We ran DFT (r2SCAN) on Ga7RhTi8O28 in P1 and found that its volume of the unit cell is 555.7 Å³, its number of atoms in the cell is 44 and its volume per atom is 12.63 Å³.
We ran GFN1-xTB (tight binding) on TiSi3C4 in P3m1 and found that its volume of the conventional unit cell (8 atoms) is 90.57 Å³.
We ran DFT (r2SCAN) on Ba2WS5 in P2_1/c and found that its unit cell volume is 1009 Å³, its number of atoms in the cell is 32 and its volume per atom is 31.52 Å³.
When stannite Ag2ZnGeS4 is calculated with r2SCAN+D3(BJ)-ATM, the conventional cell volume (16 atoms) is 338.9 Å³ and the volume per atom is 21.18 Å³.
When GdZn2 in Imma is calculated with DFT (r2SCAN), the unit-cell volume (Z = 4) is 241.1 Å³ and the volume per atom is 20.09 Å³.
We ran DFT (LDA) on CsK2Na2H5 in C2/m (remark: doubtful: it relaxed to a cell whose proportions differ from the given one's by over 8%) and found that its unit cell volume is 369.6 Å³, its number of formula units Z is 2 and its volume per atom is 18.48 Å³.
When Y4HfZrP6 in Cmmm is calculated with DFT (r2SCAN), the unit cell volume is 505.7 Å³ and the number of atoms in the cell is 24.
We ran DFT (r2SCAN) on HfSn3O8 in Pmmm and found that its conventional cell volume is 146.8 Å³ and its number of formula units Z is 1.
We ran DFT (LDA) on Ge2Ga2Te5 in P-3m1 and found that its cell volume (Z = 1) is 231.8 Å³.
When Al4PN3 in Pm-3m is calculated with LAK, the cell volume (8 atoms) is 82.92 Å³.
When SrScZn2Ga2 in P-3m1 is calculated with SevenNet-l3i5 (machine-learned potential), the volume of the unit cell is 128.4 Å³ and the number of formula units Z is 1.
We ran r2SCAN+rVV10 on CuC6 in P6/mmm and found that its cell volume is 61.06 Å³, its number of atoms in the cell is 7 and its volume per atom is 8.723 Å³.
When Pb2SSe in C2/m is calculated with r2SCAN+rVV10+SOC, the unit cell volume (16 atoms) is 437.7 Å³ and the volume per atom is 27.36 Å³.
When TiNbCo6 in P4/mmm is calculated with SevenNet-0 (machine-learned potential), the cell volume is 94.79 Å³ and the number of formula units Z is 1.
We ran DFT (PBE) on InTe in P6_3/mmc and found that its conventional cell volume (4 atoms) is 125.3 Å³ and its volume per atom is 31.33 Å³.
When La2Rh2Ir5 in R-3m is calculated with DFT (r2SCAN), the cell volume V (hexagonal axes) is 977.4 Å³ and the number of atoms in the cell is 54.